## rhombohedral LiSrSeCl (space group R-3m)
r2SCAN+rVV10 results
electron mass m* in the basal (ab) plane: 0.49 m0
c-axis electron effective mass: 0.93 m0

## non-crystalline Te63Ge32Sb5
r2SCAN with HSE06's shift results
remark: a learned potential made the glass
refractive index (1550 nm): 4.672

## orthorhombic BaCuSn2 (space group Cmcm)
DFT (r2SCAN) results
barium electric field gradient (Vzz): 5.47 ×10²¹ V/m²
EFG asymmetry parameter η at the Ba site: 0.52
Ba quadrupolar coupling constant CQ (absolute value): 31.2 MHz
frequency of the uppermost Ba NQR line: 16.3 MHz
copper electric field gradient (Vzz): 1.15 ×10²¹ V/m²
EFG asymmetry parameter η at the Cu site: 0.01

## trigonal discandium carbide (space group P-3m1)
DFT (r2SCAN) results
N(EF): 0.45 per eV per atom

## orthorhombic PbSnMgTe3 (space group Imm2)
DFT (r2SCAN) results
ΔEf: -0.56 eV/atom

## orthorhombic CaLaAgSi3 (space group Fmmm)
DFT (r2SCAN) results
wavelength at the reflectance minimum: 670 nm
reflectivity at the dip: 40 %

## Y6Ga2S3 (space group C2/m)
DFT (r2SCAN) results
gallium electric field gradient (Vzz): -7.53 ×10²¹ V/m²
EFG asymmetry parameter η at the Ga site: 0.01
Ga quadrupolar coupling constant CQ (absolute value): 31.1 MHz
frequency of the uppermost Ga NQR line: 15.6 MHz

## monoclinic Cr3Te4 (space group C2/m), neutral vacancy on the Te sublattice (VTe), site 4i at 0.12 0 0.45, Te-rich
r2SCAN+rVV10 results
formation energy before relaxation: 2.37 eV
Δμ_tot: 2 μ_B

## AgAuF4(112) with an AgCd2GaS4(010) overlayer
r2SCAN+rVV10 with HSE06 band edges results
Ev(AgCd2GaS4) - Ev(AgAuF4): 1.15 eV
Ec(AgCd2GaS4) - Ec(AgAuF4): 1.07 eV

## orthorhombic KInGe4Se6S4 (space group C2221)
r2SCAN+rVV10 results
volume per atom: 29.2 Å³/atom

## monoclinic LiCrP2S6 (space group C2/c)
r2SCAN+rVV10 results
hole DOS mass mdh: 6.9 m0
valence band effective density of states Nv at 300 K: 4.5e+20 cm^-3
ΔE to next VB (same spin): 0.00 eV

## rhombohedral aluminum trifluoride (10-10) surface
DFT (r2SCAN) results
E_surf: 1.09 J/m²